DFT results

r2SCAN predicts that W2Mo9 in No. 12 has a volume-specific absorption cross-section σ_abs/V of a small sphere in H₂O (400–700 nm) of 9.0 μm²/μm³ and a volume-specific absorption cross-section σ_abs/V of a small sphere in H₂O (700–1350 nm) of 4.8 μm²/μm³.
r2SCAN gives BaAl2Sn2 in No. 129 a volume-specific absorption cross-section σ_abs/V of a small sphere in H₂O (400–700 nm) of 11 μm²/μm³ and a volume-specific absorption cross-section σ_abs/V of a small sphere in H₂O (700–1350 nm) of 4.9 μm²/μm³.
r2SCAN predicts that La2Cu5Si3 in No. 72 has a volume-specific absorption cross-section σ_abs/V of a small sphere in H₂O (400–700 nm) of 20 μm²/μm³ and a volume-specific absorption cross-section σ_abs/V of a small sphere in H₂O (700–1350 nm) of 6.9 μm²/μm³.
r2SCAN+rVV10 gives La6CuSe5 in No. 12 a volume-specific absorption cross-section σ_abs/V of a small sphere in H₂O (400–700 nm) of 25 μm²/μm³ and a volume-specific absorption cross-section σ_abs/V of a small sphere in H₂O (700–1350 nm) of 12 μm²/μm³.
r2SCAN gives Nb10Ga6C in No. 162 a volume-specific absorption cross-section σ_abs/V of a small sphere in H₂O (400–700 nm) of 13 μm²/μm³ and a volume-specific absorption cross-section σ_abs/V of a small sphere in H₂O (700–1350 nm) of 4.2 μm²/μm³.
r2SCAN gives Sr2Pt3AuZn4 in P-4m2 a volume-specific absorption cross-section σ_abs/V of a small sphere in H₂O (400–700 nm) of 24 μm²/μm³ and a volume-specific absorption cross-section σ_abs/V of a small sphere in H₂O (700–1350 nm) of 5.0 μm²/μm³.
r2SCAN gives ScHf3Sn2C2 in No. 156 a volume-specific absorption cross-section σ_abs/V of a small sphere in H₂O (400–700 nm) of 14 μm²/μm³ and a volume-specific absorption cross-section σ_abs/V of a small sphere in H₂O (700–1350 nm) of 6.4 μm²/μm³.
r2SCAN predicts that Zr2Ni3PtSi4 in P-4m2 has a volume-specific absorption cross-section σ_abs/V of a small sphere in H₂O (400–700 nm) of 11 μm²/μm³ and a volume-specific absorption cross-section σ_abs/V of a small sphere in H₂O (700–1350 nm) of 5.5 μm²/μm³.
r2SCAN gives LaMgSn6 in P4/mmm a volume-specific absorption cross-section σ_abs/V of a small sphere in H₂O (400–700 nm) of 10 μm²/μm³ and a volume-specific absorption cross-section σ_abs/V of a small sphere in H₂O (700–1350 nm) of 1.7 μm²/μm³.
r2SCAN predicts that La3InSn6 in No. 65 has a volume-specific absorption cross-section σ_abs/V of a small sphere in H₂O (400–700 nm) of 16 μm²/μm³ and a volume-specific absorption cross-section σ_abs/V of a small sphere in H₂O (700–1350 nm) of 4.7 μm²/μm³.
r2SCAN predicts that CaGaSn in No. 194 has a volume-specific absorption cross-section σ_abs/V of a small sphere in H₂O (400–700 nm) of 10 μm²/μm³ and a volume-specific absorption cross-section σ_abs/V of a small sphere in H₂O (700–1350 nm) of 1.5 μm²/μm³.
r2SCAN predicts that Lu2Ru3Si5 in No. 128 has a volume-specific absorption cross-section σ_abs/V of a small sphere in H₂O (400–700 nm) of 9.8 μm²/μm³ and a volume-specific absorption cross-section σ_abs/V of a small sphere in H₂O (700–1350 nm) of 4.4 μm²/μm³.
r2SCAN gives CaPdZn2 in Cmcm a volume-specific absorption cross-section σ_abs/V of a small sphere in H₂O (400–700 nm) of 25 μm²/μm³ and a volume-specific absorption cross-section σ_abs/V of a small sphere in H₂O (700–1350 nm) of 3.3 μm²/μm³.
r2SCAN predicts that LaIrGa4 in Cmcm has a volume-specific absorption cross-section σ_abs/V of a small sphere in H₂O (400–700 nm) of 15 μm²/μm³ and a volume-specific absorption cross-section σ_abs/V of a small sphere in H₂O (700–1350 nm) of 4.3 μm²/μm³.
r2SCAN predicts that Sc3MoRu4 in No. 123 has a volume-specific absorption cross-section σ_abs/V of a small sphere in H₂O (400–700 nm) of 11 μm²/μm³ and a volume-specific absorption cross-section σ_abs/V of a small sphere in H₂O (700–1350 nm) of 4.3 μm²/μm³.
r2SCAN predicts that La2RhCuZn4 in No. 38 has a volume-specific absorption cross-section σ_abs/V of a small sphere in H₂O (400–700 nm) of 16 μm²/μm³ and a volume-specific absorption cross-section σ_abs/V of a small sphere in H₂O (700–1350 nm) of 5.6 μm²/μm³.
r2SCAN predicts that Sc3InCN in No. 164 has a volume-specific absorption cross-section σ_abs/V of a small sphere in H₂O (400–700 nm) of 22 μm²/μm³ and a volume-specific absorption cross-section σ_abs/V of a small sphere in H₂O (700–1350 nm) of 6.9 μm²/μm³.
r2SCAN gives Hf2NbCu in No. 123 a volume-specific absorption cross-section σ_abs/V of a small sphere in H₂O (400–700 nm) of 17 μm²/μm³ and a volume-specific absorption cross-section σ_abs/V of a small sphere in H₂O (700–1350 nm) of 4.7 μm²/μm³.
r2SCAN gives Hf6Ru7Ga16 in Fm-3m a volume-specific absorption cross-section σ_abs/V of a small sphere in H₂O (400–700 nm) of 20 μm²/μm³ and a volume-specific absorption cross-section σ_abs/V of a small sphere in H₂O (700–1350 nm) of 5.2 μm²/μm³.
r2SCAN predicts that HfRhAu2 in Cmcm has a volume-specific absorption cross-section σ_abs/V of a small sphere in H₂O (400–700 nm) of 9.8 μm²/μm³ and a volume-specific absorption cross-section σ_abs/V of a small sphere in H₂O (700–1350 nm) of 4.0 μm²/μm³.
r2SCAN gives IrAuB in Fddd a volume-specific absorption cross-section σ_abs/V of a small sphere in H₂O (400–700 nm) of 13 μm²/μm³ and a volume-specific absorption cross-section σ_abs/V of a small sphere in H₂O (700–1350 nm) of 5.2 μm²/μm³.
r2SCAN predicts that Hf6Al6N in No. 227 has a volume-specific absorption cross-section σ_abs/V of a small sphere in H₂O (400–700 nm) of 12 μm²/μm³ and a volume-specific absorption cross-section σ_abs/V of a small sphere in H₂O (700–1350 nm) of 5.1 μm²/μm³.
r2SCAN gives Ta5VIr2 in P-4m2 a volume-specific absorption cross-section σ_abs/V of a small sphere in H₂O (400–700 nm) of 9.3 μm²/μm³ and a volume-specific absorption cross-section σ_abs/V of a small sphere in H₂O (700–1350 nm) of 3.2 μm²/μm³.
r2SCAN gives Pt5InSb in P4/mmm a volume-specific absorption cross-section σ_abs/V of a small sphere in H₂O (400–700 nm) of 14 μm²/μm³ and a volume-specific absorption cross-section σ_abs/V of a small sphere in H₂O (700–1350 nm) of 2.6 μm²/μm³.